At the DFT-PBEsol level, cubic intermetallic LiTiIr2 (Fm-3m, no. 225) shows a conventional cell volume (Z = 4) of 212.1 Å³ and a volume per atom of 13.26 Å³.

According to PET-OMAD-S (machine-learned potential), tetragonal Ca4GeTe5 (I4, no. 79) has a cell volume V (Z = 2) of 607.4 Å³ and a volume per atom of 30.37 Å³.

According to SevenNet-0+D3(BJ) (machine-learned potential), orthorhombic AsGa4P2Sb (Pmm2, no. 25) has a unit cell volume of 179.2 Å³, a number of formula units Z of 1 and a volume per atom of 22.40 Å³.

At the DFT-PBEsol level, antifluorite K2O (Fm-3m, no. 225) shows a unit cell volume (12 atoms) of 253.9 Å³.

According to r2SCAN+D3(BJ), Mg2Al2Se3Te2 (P-3m1) has a unit cell volume (9 atoms) of 232.7 Å³.

According to DFT-r2SCAN, LaFeO3 (P4/mbm) has a unit cell volume (Z = 2) of 120.6 Å³.

At the DFT-PBEsol level, hexagonal intermetallic SrLiBi (P63/mmc, no. 194) shows a unit cell volume of 171.3 Å³ and a number of atoms in the cell of 6.

At the DFT-r2SCAN level, Fe3Se4S2 (Pm) shows a cell volume of 278.8 Å³, a number of atoms in the cell of 18 and a volume per atom of 15.49 Å³.

At the DFT-r2SCAN level, KNaMg2H6 (Fm-3m) shows a cell volume of 476.8 Å³ and a number of atoms in the cell of 40.

According to HSE12s, MgPd2Ag (P4/mmm) has a cell volume V (Z = 1) of 63.94 Å³.

According to DFT-PBEsol, hexagonal palladium barium arsenide (PdBaAs) (P-6m2, no. 187) has a conventional cell volume of 75.77 Å³, a number of formula units Z of 1 and a volume per atom of 25.26 Å³.

According to DFT-HSE06, Cs2SeCl4Br2 (I4/mmm) has a unit-cell volume of 618.0 Å³ and a number of atoms in the cell of 18.